r2SCAN gives tetragonal Y2Ni4As3P (P-4m2, no. 115) a permittivity at 633 nm (ε1) of 2.2 and a permittivity at 633 nm (ε2) of 17.

r2SCAN gives Hf2AlB6 (P6/mmm) a permittivity at 633 nm (ε1) of 5.4 and a permittivity at 633 nm (ε2) of 18.

r2SCAN gives tetragonal TiNbPd2 (P4/mmm, no. 123) a permittivity at 633 nm (ε1) of -11 and a permittivity at 633 nm (ε2) of 17.

r2SCAN gives BaInSi (Imma) a permittivity at 633 nm (ε1) of 2.0 and a permittivity at 633 nm (ε2) of 11.